Calculated properties

Crystal; Symmetry; Functional; Largest instantaneous local magnetic moment along one axis from DMFT [μ_B]; Largest dynamically screened local magnetic moment along a single axis in the paramagnetic phase (DMFT) [μ_B]; Calculated energy gap of the paramagnetic state from dynamical mean-field theory [eV]
MgV2O5; Cmcm, orthorhombic; PBEsol+DMFT at 600 K, paramagnetic; 1.59; 1.02; 0.97
SrNi2O4; P21/m, monoclinic; PBEsol+DMFT at 600 K, paramagnetic; 1.37; 1.00; 0.0